Within r²SCAN shifted to the HSE06 gap, trigonal Cu2 Pb1 S4 Si1 [P3_221] is found to have a refractive index at 589 nm (across c) of 2.93 and a refractive index at 589 nm (along c) of 2.99.
Within r²SCAN+U shifted to the HSE06 gap, Mg2NiWO6 [R3] is found to have a refractive index at 589 nm (across c) of 2.16 and a refractive index at 589 nm (along c) of 2.17.
Within r²SCAN+rVV10 shifted to the HSE06 gap, monoclinic Cl8 Hf1 K1 Na2 [P2/m] is found to have a refractive index at 589 nm (along a) of 0.97, a refractive index at 589 nm (along c) of 1.70 and a refractive index at 589 nm (along b) of 1.71.
monoclinic Ho1 O9 P3 [Cc] was studied in r²SCAN shifted to the HSE06 gap, where its refractive index at 589 nm (along b) equals 1.56, its refractive index at 589 nm (nearly perpendicular to the ab plane) equals 1.56 and its refractive index at 589 nm (at 6° from a) equals 1.57.